formula  space group  case  functional  remark  result
Ta2Ru3  C2/m  -  r2SCAN  -  electronic density of states near the Fermi level (within about 0.2 eV) 0.917 states/eV per atom
copper magnesium indium sulfide (CuMgIn₄S₈)  R3m, rhombohedral  -  r2SCAN  -  logarithmic derivative of the magnetic moment with respect to volume 0.05; hydrostatic bulk modulus 75.0 GPa
Fe3O2F4  Pm  -  r2SCAN+U  -  average volume per atom 11.4 A^3/atom
LiNbO3-type NiTiO₃  -  (112̄0)-oriented surface, outermost layer O, subsurface O and O  r2SCAN+U  -  outward relaxation of surface O atoms relative to the slab center -0.71 Å
barium ruthenium boride (Ba₂Ru₃B₅)  C2, monoclinic  -  r2SCAN  -  shear elastic modulus 64.1 GPa; elastic modulus (E) 168 GPa; Poisson ratio (ν) 0.31; volumetric mass density 6.91 g cm⁻³; hydrostatic bulk modulus 143 GPa; universal elastic anisotropy index 1.6
lithium thallium rhodium bromide (LiTl₂RhBr₆)  P3̄m1, trigonal  -  r2SCAN+rVV10  -  valence-band hole effective mass within the ab plane 1.8 m0; hole effective mass along the c axis 3.2 m0
intermetallic La₂RhCuAu  P2₁/m, monoclinic  -  r2SCAN  -  bare Drude plasma energy 2.96 eV; minimum principal-axis bare plasma energy ħω_p,min 2.78 eV; energy of the lowest-lying plasmon 10.83 eV; solar absorptance of an opaque sample 43 %; light transmittance τv of a 10 nm layer 25 %; width of the energy range where the principal components of Re ε differ in sign 0.00 eV
FeIn2S4  I-42m  (101) surface, 14.8 Å film  PBEsol  -  surface energy per unit area 0.52 J/m^2
Sr2Ni2Ge  C2/c  -  r2SCAN  -  average volume per atom 21.9 A^3/atom
cubic YP(100)/tetragonal K₂PtCl₄(111) interface  -  -  r2SCAN+rVV10 with HSE06 band edges  this method failed a lab check: a barrier's change between two metals on one substrate  Schottky barrier Φn 0.95 eV; Schottky barrier Φp 2.12 eV
europium beryllium oxide (EuBe₃O₄)  P6̄2c, hexagonal  -  HSE06  -  calculated band gap 2.46 eV
lanthanum yttrium copper arsenide (LaYCu₂As₄)  P4mm, tetragonal  -  r2SCAN  -  ε1 at 633 nm 4.8; imaginary permittivity ε″ at 633 nm 11
BaLa2Ge2S8  Cc  -  r2SCAN+rVV10  -  average volume per atom 25.7 A^3/atom
YMgInAl  Pmmm  -  r2SCAN  -  ωp 5.03 eV; Fermi velocity vF (rms) 8.62 ×10⁵ m/s; ρ·λ 17.5 ×10⁻¹⁶ Ω m²; smallest principal plasma frequency 4.89 eV; maximum plasma energy ħω_p 5.11 eV; ρλ product along the best axis 16.9 ×10⁻¹⁶ Ω m²
(VₓFe₁₋ₓ)₂O₃ (x = 0.25)  R3̄c, rhombohedral  random-alloy phase  r2SCAN+U  -  site-averaged size of the atomic-sphere spin moment on iron 3.88 Bohr magnetons; site-averaged size of the atomic-sphere spin moment on vanadium 1.40 Bohr magnetons; site-averaged size of the atomic-sphere spin moment on oxygen 0.07 Bohr magnetons
barium platinum tin oxide (Ba₂Pt₃SnO₁₂)  Cm, monoclinic  -  HSE06  -  calculated band gap 0.14 eV
zirconium bismuth nitride (ZrBi₃N)  P2/m, monoclinic  -  r2SCAN  -  average volume per atom 26.4 A^3/atom
Zr3N4  Pnma  electrons  HSE06+SOC  -  900 K Seebeck coefficient when doped to 1e+18 carriers per cubic centimeter -719 μV K⁻¹; 900 K Seebeck coefficient when doped to 1e+19 carriers per cubic centimeter -521 μV K⁻¹; 900 K Seebeck coefficient when doped to 1e+20 carriers per cubic centimeter -321 μV K⁻¹; 900 K Seebeck coefficient when doped to 1e+21 carriers per cubic centimeter -116 μV K⁻¹
CaZn(CO3)2  R-3  -  HSE06  -  calculated band gap 6.18 eV
intermetallic RhCu  R3̄m, rhombohedral  same cell size and shape as PtCu  PBEsol  -  magnetic moment 0.00 μ_B/atom
cesium iron fluoride (CsFeF₃)  C2/c, monoclinic  -  r2SCAN+U and HSE06  -  highest polar LO phonon frequency 464 cm-1
ordered Mg₀.₅Zn₀.₅Pt  P4/mmm, tetragonal  -  PBEsol  -  room-temperature resistivity 3.9 μΩ·cm
cubic AuZn(111)/hexagonal NiSb(0001)  -  -  r2SCAN+rVV10  -  minimum interfacial distance 2.47 Å
ordered NiGe₀.₇₅Si₀.₂₅  Pm, monoclinic  -  r2SCAN  -  shear elastic modulus 74.4 GPa; elastic modulus (E) 193 GPa; Poisson ratio (ν) 0.29; volumetric mass density 7.71 g cm⁻³; hydrostatic bulk modulus 155 GPa; universal elastic anisotropy index 1.5